[r2SCAN] Cr3Co (Pm-3n): energy above hull (E_hull) = 252 meV/atom, cohesive energy = 3.54 eV atom⁻¹, DOS(EF) = 0.97 per eV per atom, γ_bare = 9.16 mJ/(mol K²), volumetric mass density = 7.60 g/cm3
[r2SCAN] hexagonal Mn₃Nb₂Ge (P6₃/mmc): energy above hull (E_hull) = 16 meV/atom, cohesive energy = 4.64 eV atom⁻¹, DOS(EF) = 0.66 per eV per atom, γ_bare = 9.30 mJ/(mol K²), volumetric mass density = 7.97 g/cm3
[r2SCAN] orthorhombic Zn₃Ag (Imm2): energy above hull (E_hull) = 7 meV/atom, cohesive energy = 1.85 eV atom⁻¹, DOS(EF) = 0.21 per eV per atom, γ_bare = 1.96 mJ/(mol K²), volumetric mass density = 8.49 g/cm3
[r2SCAN] orthorhombic Ru₅Sc₆Sb (Immm): energy above hull (E_hull) = 0.0 meV/atom, cohesive energy = 5.50 eV atom⁻¹, DOS(EF) = 0.33 per eV per atom, γ_bare = 9.2 mJ/(mol K²), volumetric mass density = 7.22 g/cm3, E_form (SOC) = -0.652 eV atom⁻¹
[r2SCAN] tetragonal PtPd₂Rh (P4/mmm): energy above hull (E_hull) = 48 meV/atom, cohesive energy = 4.81 eV atom⁻¹, DOS(EF) = 1.10 per eV per atom, γ_bare = 10.36 mJ/(mol K²), volumetric mass density = 14.3 g/cm3, E_form (SOC) = 0.024 eV atom⁻¹
[r2SCAN] orthorhombic Sn₃CoMn₂ (Cmmm): energy above hull (E_hull) = 78 meV/atom, cohesive energy = 3.53 eV atom⁻¹, DOS(EF) = 0.61 per eV per atom, γ_bare = 8.58 mJ/(mol K²), volumetric mass density = 7.54 g/cm3, E_form (SOC) = -0.035 eV atom⁻¹
[r2SCAN] orthorhombic ZrHf₆Sc (Amm2): energy above hull (E_hull) = 6 meV/atom, cohesive energy = 5.99 eV atom⁻¹, DOS(EF) = 0.61 per eV per atom, γ_bare = 11.52 mJ/(mol K²), volumetric mass density = 11.08 g/cm3, E_form (SOC) = -0.005 eV atom⁻¹
[r2SCAN] alpha-Ti (P63/mmc): energy above hull (E_hull) = 22 meV/atom, cohesive energy = 4.67 eV atom⁻¹, DOS(EF) = 0.81 per eV per atom, γ_bare = 1.91 mJ/(mol K²), volumetric mass density = 4.59 g/cm3 [experimental value: cohesive energy = 470 kJ/mol, or 4.87 eV per atom (heat of atomisation), Sommerfeld coefficient = 3.47 mJ/(mol K²) (low-temperature calorimetry), density = 4.54 g/cm³ (α (hcp), 293 K)]
[r2SCAN] tetragonal Ga₄Ir₅V (P4/mmm): energy above hull (E_hull) = 68 meV/atom, cohesive energy = 5.63 eV atom⁻¹, DOS(EF) = 0.35 per eV per atom, γ_bare = 8.2 mJ/(mol K²), volumetric mass density = 15.47 g/cm3, E_form (SOC) = -0.438 eV atom⁻¹
[r2SCAN] tetragonal Mo₃Zr (P4/mmm): energy above hull (E_hull) = 103 meV/atom, cohesive energy = 5.64 eV atom⁻¹, DOS(EF) = 0.72 per eV per atom, γ_bare = 6.76 mJ/(mol K²), volumetric mass density = 9.26 g/cm3
[r2SCAN] schreibersite (NiFe₂P): energy above hull (E_hull) = 19 meV/atom, cohesive energy = 4.66 eV atom⁻¹, DOS(EF) = 0.57 per eV per atom, γ_bare = 5.36 mJ/(mol K²), volumetric mass density = 7.52 g/cm3
[r2SCAN] trigonal Ga₆Ni₁₀B (P-31m): energy above hull (E_hull) = 57 meV/atom, cohesive energy = 4.41 eV atom⁻¹, DOS(EF) = 0.38 per eV per atom, γ_bare = 15.1 mJ/(mol K²), volumetric mass density = 8.64 g/cm3
[r2SCAN] orthorhombic Rh₄Np₃P₄ (Immm): energy above hull (E_hull) = 37 meV/atom, cohesive energy = 5.54 eV atom⁻¹, DOS(EF) = 0.54 per eV per atom, γ_bare = 14.1 mJ/(mol K²), volumetric mass density = 11.14 g/cm3, E_form (SOC) = -1.125 eV atom⁻¹
[r2SCAN] monoclinic Zn₃Au₅La₄ (Pm): energy above hull (E_hull) = 7 meV/atom, cohesive energy = 3.88 eV atom⁻¹, DOS(EF) = 0.63 per eV per atom, γ_bare = 17.9 mJ/(mol K²), volumetric mass density = 10.36 g/cm3, E_form (SOC) = -0.797 eV atom⁻¹
[r2SCAN] rhombohedral In₃Au₃Sb (R-3): energy above hull (E_hull) = 131 meV/atom, cohesive energy = 2.97 eV atom⁻¹, DOS(EF) = 0.36 per eV per atom, γ_bare = 5.95 mJ/(mol K²), volumetric mass density = 10.19 g/cm3, E_form (SOC) = -0.115 eV atom⁻¹
[r2SCAN] rhombohedral Ga₅Zn₁₂Y₂ (R-3m): energy above hull (E_hull) = 79 meV/atom, cohesive energy = 2.31 eV atom⁻¹, DOS(EF) = 0.23 per eV per atom, γ_bare = 10.5 mJ/(mol K²), volumetric mass density = 7.02 g/cm3
[r2SCAN] monoclinic Ga₃AgSr₃ (C2/m): energy above hull (E_hull) = 55 meV/atom, cohesive energy = 2.82 eV atom⁻¹, DOS(EF) = 0.71 per eV per atom, γ_bare = 11.69 mJ/(mol K²), volumetric mass density = 4.81 g/cm3
[r²SCAN+U] Ba3FeSb2O9 (C2/m): energy above hull (E_hull) = 13 meV/atom, DOS(EF) = 0.08 per eV per atom, γ_bare = 2.9 mJ/(mol K²), volumetric mass density = 6.84 g/cm3, E_form (SOC) = -2.389 eV atom⁻¹
[r²SCAN+rVV10] SnTe2 (P63mc): energy above hull (E_hull) = 43 meV/atom, cohesive energy = 2.98 eV atom⁻¹, DOS(EF) = 0.29 per eV per atom, γ_bare = 2.07 mJ/(mol K²), volumetric mass density = 6.53 g/cm3, E_form (SOC) = -0.157 eV atom⁻¹
[r2SCAN] tetragonal Ir₅W₄Nb (P4/mmm): energy above hull (E_hull) = 43 meV/atom, cohesive energy = 7.74 eV atom⁻¹, DOS(EF) = 0.48 per eV per atom, γ_bare = 11.4 mJ/(mol K²), volumetric mass density = 19.72 g/cm3, E_form (SOC) = -0.344 eV atom⁻¹
[r2SCAN] orthorhombic La₂GeSi₃ (Imm2): energy above hull (E_hull) = 15 meV/atom, cohesive energy = 5.00 eV atom⁻¹, DOS(EF) = 0.47 per eV per atom, γ_bare = 6.66 mJ/(mol K²), volumetric mass density = 5.38 g/cm3
[r²SCAN+rVV10] monoclinic ScY₃Sb₄ (P2/c): energy above hull (E_hull) = 14 meV/atom, cohesive energy = 4.88 eV atom⁻¹, DOS(EF) = 0.12 per eV per atom, γ_bare = 2.24 mJ/(mol K²), volumetric mass density = 5.82 g/cm3, E_form (SOC) = -1.324 eV atom⁻¹
[r2SCAN] RhPt6Cu5 (Immm): energy above hull (E_hull) = 36 meV/atom, cohesive energy = 5.04 eV atom⁻¹, DOS(EF) = 0.89 per eV per atom, γ_bare = 25.2 mJ/(mol K²), volumetric mass density = 16.09 g/cm3, E_form (SOC) = -0.116 eV atom⁻¹
[r2SCAN] CaPdSn3 (I4mm): energy above hull (E_hull) = 62 meV/atom, cohesive energy = 3.68 eV atom⁻¹, DOS(EF) = 0.29 per eV per atom, γ_bare = 3.40 mJ/(mol K²), volumetric mass density = 6.54 g/cm3, E_form (SOC) = -0.485 eV atom⁻¹